KBaSb (space group P6_3/mmc, no. 194) was studied in G0W0@r2SCAN (with r2SCAN's spin-orbit coupling added), where its calculated min. direct gap (G0W0, incl. SOC) equals 1.32 eV and its calculated difference between the direct and fundamental band gaps (G0W0+SOC) equals 0.24 eV. Within G0W0@r2SCAN (with r2SCAN's spin-orbit coupling added), Ba4N2HCl (space group R-3m, no. 166) is found to have a calculated min. direct gap (G0W0, incl. SOC) of 2.14 eV and a calculated difference between the direct and fundamental band gaps (G0W0+SOC) of 0.05 eV. RbLu2ScO5 (space group P-6m2, no. 187) was studied in G0W0@r2SCAN (with r2SCAN's spin-orbit coupling added), where its calculated min. direct gap (G0W0, incl. SOC) equals 5.73 eV and its calculated difference between the direct and fundamental band gaps (G0W0+SOC) equals 0.27 eV. Within G0W0@r2SCAN (with r2SCAN's spin-orbit coupling added), Lu3SeSF5 (space group P6_3mc, no. 186) is found to have a calculated min. direct gap (G0W0, incl. SOC) of 3.96 eV and a calculated difference between the direct and fundamental band gaps (G0W0+SOC) of 0.00 eV. Within G0W0@r2SCAN (with r2SCAN's spin-orbit coupling added), BiPO4 (space group C2/c) is found to have a calculated min. direct gap (G0W0, incl. SOC) of 4.79 eV and a calculated difference between the direct and fundamental band gaps (G0W0+SOC) of 0.03 eV. Ca(OH)I (space group P6_3mc, no. 186) was studied in G0W0@r2SCAN (with r2SCAN's spin-orbit coupling added), where its calculated min. direct gap (G0W0, incl. SOC) equals 5.24 eV and its calculated difference between the direct and fundamental band gaps (G0W0+SOC) equals 0.00 eV. Within G0W0@r2SCAN (with r2SCAN's spin-orbit coupling added), NaBiS2 (space group C2/c, no. 15) is found to have a calculated min. direct gap (G0W0, incl. SOC) of 0.68 eV and a calculated difference between the direct and fundamental band gaps (G0W0+SOC) of 0.03 eV. Within G0W0@r2SCAN (with r2SCAN's spin-orbit coupling added), Pb(BF4)F (space group Cm) is found to have a calculated min. direct gap (G0W0, incl. SOC) of 7.59 eV and a calculated difference between the direct and fundamental band gaps (G0W0+SOC) of 0.26 eV. RbBi2F7 (space group Cmm2, no. 35) was studied in G0W0@r2SCAN (with r2SCAN's spin-orbit coupling added), where its calculated min. direct gap (G0W0, incl. SOC) equals 6.45 eV and its calculated difference between the direct and fundamental band gaps (G0W0+SOC) equals 0.12 eV. Within G0W0@r2SCAN (with r2SCAN's spin-orbit coupling added), SrLu2HfO6 (space group R3, no. 146) is found to have a calculated min. direct gap (G0W0, incl. SOC) of 6.55 eV. chalcopyrite ZnSiAs2 (space group I-42d, no. 122) was studied in G0W0@r2SCAN (with r2SCAN's spin-orbit coupling added), where its calculated min. direct gap (G0W0, incl. SOC) equals 1.86 eV and its calculated difference between the direct and fundamental band gaps (G0W0+SOC) equals 0.00 eV. Within G0W0@r2SCAN (with r2SCAN's spin-orbit coupling added), Rb3Hg2F7 (space group I4/mmm, no. 139) is found to have a calculated min. direct gap (G0W0, incl. SOC) of 5.71 eV and a calculated difference between the direct and fundamental band gaps (G0W0+SOC) of 1.69 eV. Cs2SeBr6 (space group P-3m1, no. 164) was studied in G0W0@r2SCAN (with r2SCAN's spin-orbit coupling added), where its calculated min. direct gap (G0W0, incl. SOC) equals 3.59 eV and its calculated difference between the direct and fundamental band gaps (G0W0+SOC) equals 0.21 eV. Li4Pt3O8 (space group C2/m, no. 12) was studied in G0W0@r2SCAN (with r2SCAN's spin-orbit coupling added), where its calculated min. direct gap (G0W0, incl. SOC) equals 3.14 eV and its calculated difference between the direct and fundamental band gaps (G0W0+SOC) equals 0.02 eV.